Simulation summary

Cu2CdGeS3Se in Cm / PET-OMat-S (machine-learned potential) / conventional cell volume (Z = 2) 337.8 Å³
Ti2GeSi2 in Immm / GGA-PBEsol / conventional cell volume 150.9 Å³ / number of formula units Z 2 / volume per atom 15.09 Å³
Ti5VC6 (titanium vanadium carbide) in P-3m1 / PET-OMat-S (machine-learned potential) / conventional cell volume 119.8 Å³ / number of atoms in the cell 12 / volume per atom 9.980 Å³
SrTiBr6 (strontium titanium bromide) in R-3m / WC / conventional cell volume (hexagonal axes, 24 atoms) 1090 Å³
NbVFe2Sb2 (niobium vanadium iron antimonide) in Pm / r2SCAN meta-GGA / conventional cell volume (Z = 4) 404.2 Å³ / volume per atom 16.84 Å³
Pb2CdSnSe4 (lead cadmium tin selenide) in P3m1 / HSE06 hybrid DFT / conventional cell volume 287.6 Å³ / number of formula units Z 1
AlBiTiScO6 in R3 / SevenNet-0 (machine-learned potential) / conventional cell volume (hexagonal axes) 352.2 Å³ / number of atoms in the cell 30 / volume per atom 11.74 Å³
HfZnS2O in Cc / DFT-LDA / conventional cell volume 330.6 Å³ / number of atoms in the cell 20
ordered In1.5Al0.5O3 in Cm / MACE-MPA-0+D3(BJ) (machine-learned potential) / conventional cell volume 260.7 Å³ / number of atoms in the cell 20
Cd3Zn2S5 in I-4m2 / LAK / conventional cell volume (20 atoms) 479.0 Å³
GeSe in Pmn21 / optB86b-vdW / conventional cell volume 186.9 Å³ / number of formula units Z 4 / volume per atom 23.36 Å³
Li2PtH2 (lithium platinum hydride) in I4/mmm / r2SCAN meta-GGA / conventional cell volume (Z = 2) 99.10 Å³
LaYSc2O6 (lanthanum yttrium scandium oxide) in Cm / DFT-LDA / conventional cell volume 253.2 Å³ / number of formula units Z 2 / volume per atom 12.66 Å³
BeB2CN4 in Pmn2_1 / HSE06 hybrid DFT / conventional cell volume 95.04 Å³ / number of formula units Z 2
Sn2HgZn2Te5 (tin mercury zinc telluride) in R3m / r2SCAN meta-GGA / conventional cell volume (hexagonal axes) 1073 Å³ / number of atoms in the cell 30
MoReS2Se2 in P3m1 / DFT-LDA / conventional cell volume 106.8 Å³ / number of atoms in the cell 6
Y3Ir3Zn intermetallic in Cmcm / r2SCAN meta-GGA / conventional cell volume (Z = 4) 574.6 Å³
KNpF5 (potassium neptunium fluoride) in C2/c / r²SCAN+U / conventional cell volume 626.6 Å³ / number of formula units Z 4 / volume per atom 22.38 Å³
Ba3TaTi2O9 (barium tantalum titanium oxide) in P4/mmm / GGA-PBE / conventional cell volume 203.3 Å³ / number of formula units Z 1
CsLiHgTe2 (cesium lithium mercury telluride) in I-4m2 / rSCAN / conventional cell volume 344.7 Å³ / number of formula units Z 2
ordered NbS1.5Se0.5 in R3m / GFN1-xTB (tight binding) / conventional cell volume (hexagonal axes) 290.9 Å³ / number of atoms in the cell 18 / volume per atom 16.16 Å³
ScY2AlN4 (scandium yttrium aluminum nitride) in P2/m / GGA-PBEsol / conventional cell volume 96.66 Å³ / number of formula units Z 1 / volume per atom 12.08 Å³
Si3Sn in C2/m / BLYP / conventional cell volume 403.6 Å³ / number of formula units Z 4
ZrPdHg intermetallic in Pnma / r2SCAN meta-GGA / conventional cell volume 226.7 Å³ / number of formula units Z 4 / volume per atom 18.89 Å³
Y3GaN (yttrium gallium nitride) in Pm-3m / r²SCAN+SOC / conventional cell volume 106.2 Å³ / number of atoms in the cell 5
ZnTiF6 in P-31c / OFR2 / conventional cell volume 193.9 Å³ / number of formula units Z 2 / volume per atom 12.12 Å³
Lu3HfN4 in Pm-3m / GGA-PBE / conventional cell volume (8 atoms) 103.1 Å³
Cs2AgAuTe2 in P-6m2 / LDA+SOC / conventional cell volume 203.9 Å³ / number of formula units Z 1
Al2In2NAs3 in P-4m2 / r2SCAN meta-GGA / conventional cell volume 176.4 Å³ / number of formula units Z 1
KCuCl3 (potassium copper chloride) in P2_1/c / GGA-PBE / conventional cell volume 573.6 Å³ / number of atoms in the cell 20
Gd3Au6Sn3Si2 (gadolinium gold tin silicide) in Pmmn / PBE+U / conventional cell volume (28 atoms) 600.0 Å³ / volume per atom 21.43 Å³
Ge15C in Amm2 / SevenNet-0 (machine-learned potential) / conventional cell volume (Z = 2) 696.7 Å³